DFT results

ZnAl₂SiO₆ [No. 146]
functional: DFT (r2SCAN)
volume of the unit cell (hexagonal axes, Z = 3): 260.6 Å³
volume per atom: 8.687 Å³

GaAl5P6 [P-4m2]
functional: GFN1-xTB (tight binding)
volume of the unit cell: 259.3 Å³
number of atoms in the cell: 12